With DFT (r2SCAN), we obtain for UFe2As2 (I4/mmm) a cell volume V (Z = 2) of 173.0 Å³.

With DFT (r2SCAN), we obtain for Zn2Rh4CsP2 (P4/mmm) a conventional cell volume (Z = 1) of 167.5 Å³.

Calculations on Ga4W (Immm) with PET-OMat-S (machine-learned potential) yield a unit cell volume of 175.3 Å³ and a number of atoms in the cell of 10.

With DFT-PBEsol, we obtain for ordered Sr2Al0.5Ga0.5Te4 (Pm) a conventional cell volume of 453.0 Å³ and a number of atoms in the cell of 14.

Calculations on Np2MnRb2Te6 (C2/m) with r²SCAN+rVV10 yield a unit-cell volume of 845.2 Å³, a number of atoms in the cell of 22 and a volume per atom of 38.42 Å³.

With DFT (r2SCAN), we obtain for TiYO (P4/nmm) a unit cell volume (6 atoms) of 92.35 Å³ and a volume per atom of 15.39 Å³.

Calculations on InPF6 (R-3m) with DFT (r2SCAN) yield a unit cell volume (hexagonal axes, 24 atoms) of 360.2 Å³.

Calculations on Mn4Rb3F12 (Im-3m) with r²SCAN+U yield a conventional cell volume (Z = 2) of 573.0 Å³.

With SevenNet-0 (machine-learned potential), we obtain for Mg9InSi2 (P4/mmm) a unit-cell volume of 248.4 Å³ and a number of atoms in the cell of 12.

Calculations on Sc2LuNdO6 (P21/m) with DFT (r2SCAN) yield a unit cell volume (Z = 2) of 249.2 Å³.

With PET-MAD (a learned potential that was trained on r²SCAN), at its own relaxed structure and not DFT's, we obtain for antifluorite dirubidium sulfide a unit cell volume of 466.3 Å³ and a number of formula units Z of 4.

Calculations on GaAlY2ScN5 (Cm) with r²SCAN+D3(BJ)-ATM+SOC yield a unit cell volume (20 atoms) of 277.3 Å³ and a volume per atom of 13.86 Å³.

Calculations on Cu3MnO6 (Cmmm) with r²SCAN+U yield a unit cell volume (Z = 2) of 198.2 Å³ and a volume per atom of 9.910 Å³.

With DFT (r2SCAN), we obtain for PtTe (P42/mmc) a cell volume V of 106.2 Å³, a number of atoms in the cell of 4 and a volume per atom of 26.56 Å³.

With DFT (r2SCAN), we obtain for Be2Zn3Se4Te (R3m) a cell volume (hexagonal axes) of 648.8 Å³ and a number of formula units Z of 3.

Calculations on In4AuAgCa6 (I4/mmm) with r²SCAN+D3(BJ)-ATM yield a cell volume of 633.2 Å³ and a number of atoms in the cell of 24.

Calculations on SnHf2S6 (P-3m1) with optB88-vdW yield a unit cell volume of 202.1 Å³, a number of formula units Z of 1 and a volume per atom of 22.46 Å³.

Calculations on SrBr2 (strontium dibromide) (P42/mnm) with hybrid DFT (HSE06) yield a cell volume V (Z = 2) of 238.1 Å³.

With TM, we obtain for VFeIr2 (Pmmm) a unit cell volume (Z = 1) of 52.88 Å³.

With GFN1-xTB (tight binding), we obtain for In4P3As (P-4m2) a unit cell volume of 215.5 Å³, a number of formula units Z of 1 and a volume per atom of 26.94 Å³.

Calculations on HfTiO4 (C2/m) with PET-OMat-S (machine-learned potential) yield a unit cell volume (24 atoms) of 310.0 Å³ and a volume per atom of 12.92 Å³.

With DFT (r2SCAN), we obtain for Sc5Sb3 (P63/mcm) a conventional cell volume (Z = 2) of 365.9 Å³.

With DFT (r2SCAN), we obtain for Pt2Y3Ca2 (C2/m) a volume of the unit cell (14 atoms) of 396.1 Å³.

Calculations on L12 Rh3V with HSE12 yield a conventional cell volume (4 atoms) of 52.50 Å³.

Calculations on AgGdS2 (I41md) with DFT (r2SCAN) yield a unit-cell volume of 359.4 Å³, a number of atoms in the cell of 16 and a volume per atom of 22.46 Å³.

Calculations on SrPdCuSb2 (P4/nmm) with DFT (r2SCAN) yield a volume of the conventional unit cell (Z = 2) of 230.1 Å³ and a volume per atom of 23.01 Å³.

With DFT (r2SCAN), we obtain for Hf4BaCsSb4N2 (P4/mmm) a unit cell volume (12 atoms) of 320.8 Å³.

Calculations on Co3SmB2 (P6/mmm) with DFT-PBEsol yield a volume of the conventional unit cell (Z = 1) of 64.50 Å³.

Calculations on V3CAs (Cmcm) with DFT (r2SCAN) yield a unit cell volume (Z = 4) of 239.6 Å³.

Calculations on LiB4F13 (P1) with DFT (r2SCAN) yield a volume of the unit cell (Z = 1) of 210.8 Å³.

With r²SCAN+rVV10, we obtain for TmHoRb2Se4 (P2/m) a unit cell volume of 235.4 Å³ and a number of atoms in the cell of 8.

Calculations on Au3CsSe2 (P-3m1) with PET-OMAD-S (machine-learned potential) (remark: doubtful: it relaxed to a cell whose proportions differ from the given one's by over 8%) yield a cell volume V (Z = 1) of 179.3 Å³.